DFT results

| Formula | Symmetry | Theory | Result |
|---|---|---|---|
| CdHgNa2Br6 | R3, No. 146 | r2SCAN+rVV10 | minimum Cd–Br interatomic distance 2.72 Å; minimum Hg–Br interatomic distance 2.75 Å; minimum Na–Br interatomic distance 2.87 Å |
| SnAlPd2 | P4/mmm, No. 123 | r2SCAN | minimum Pd–Al interatomic distance 2.63 Å; minimum Pd–Sn interatomic distance 2.94 Å |
| MnTl2RbS4 | I-42m, No. 121 | r2SCAN+rVV10 | minimum Mn–S interatomic distance 2.25 Å; minimum Tl–S interatomic distance 2.80 Å; minimum Rb–S interatomic distance 3.23 Å |
| V2NaRb3Br9 | C2/m, No. 12 | r2SCAN+U+rVV10 | minimum V–Br interatomic distance 2.52 Å; minimum Na–Br interatomic distance 2.79 Å; minimum Rb–Br interatomic distance 3.71 Å |
| Rb3AgF6 | P21/c | r2SCAN | minimum Ag–F interatomic distance 2.08 Å; minimum Rb–F interatomic distance 2.68 Å |
| C32H20Cl4Cu2N2O8 | C2/m, No. 12 | r2SCAN+rVV10 | minimum H–C interatomic distance 1.08 Å; minimum C–O interatomic distance 1.26 Å; minimum N–C interatomic distance 1.33 Å; NN C–C separation 1.39 Å; minimum C–Cl interatomic distance 1.74 Å; minimum Cu–O interatomic distance 1.96 Å |
| CoTaTi | Fddd, No. 70 | r2SCAN | NN Co–Co separation 2.48 Å; minimum Ti–Co interatomic distance 2.52 Å; minimum Ta–Co interatomic distance 2.57 Å |
| GaPtMg | P-62m, No. 189 | r2SCAN | minimum Pt–Ga interatomic distance 2.56 Å; minimum Mg–Pt interatomic distance 2.76 Å |
| C14H17BF2N4 | P-1, No. 2 | r2SCAN+rVV10 | minimum C–H interatomic distance 1.08 Å; NN N–N separation 1.31 Å; minimum C–N interatomic distance 1.35 Å; minimum B–F interatomic distance 1.38 Å |
| (NH4)2Nd2(CO3)(C2O4)3·2H2O | P-1, No. 2 | r2SCAN+rVV10 | minimum H–O interatomic distance 0.98 Å; minimum N–H interatomic distance 1.03 Å; minimum C–O interatomic distance 1.25 Å; minimum Nd–O interatomic distance 2.42 Å |
| monoclinic potassium hexabromotellurate | - | r2SCAN+rVV10 | minimum Te–Br interatomic distance 2.71 Å; minimum K–Br interatomic distance 3.29 Å |
| In7Ni5La | Imm2, No. 44 | r2SCAN | minimum Ni–In interatomic distance 2.62 Å; minimum La–In interatomic distance 3.06 Å |